DFT results

[r2SCAN meta-GGA] cadmium diphosphide (CdP2) (space group #14): me* at 2° from c = 0.15 m_0, effective mass of electrons in the plane perpendicular to that direction = 0.48 m_0
[r2SCAN meta-GGA] RhSnY2 (space group #11): average Bader volume per Y atom = 17.2 Å³, average Bader volume per Rh atom = 29.9 Å³, average Bader volume per Sn atom = 35.4 Å³